DFT results

Crystal; Symmetry; Method; Result
ZnCuIrTi; I-4m2; r²SCAN; (ρλ)_max (worst transport axis) 21.8 ×10⁻¹⁶ Ω m²
CuMn3Cr8S16; R3m; r²SCAN; "(ρλ)_max (worst transport axis) 227 ×10⁻¹⁶ Ω m²; charge-current spin polarization Pj 100 %"